DFT results

According to r2SCAN+rVV10, vacancy-ordered double perovskite Cs2SnBr6 [Fm-3m] (remark: without LO-TO splitting) has a highest phonon wavenumber at q = 0 (without LO–TO splitting) of 211 1/cm. In the lab, Cs2SnBr6 (Fm-3m) shows a highest zone-centre phonon of 222 cm⁻¹ (298 K, nu3 (t1u) mode).